First-principles data

Within r2SCAN+rVV10, Tl6Si2O7 [P-3] is found to have a volume of the conventional unit cell of 623.4 Å³, a number of formula units Z of 2 and a volume per atom of 20.78 Å³.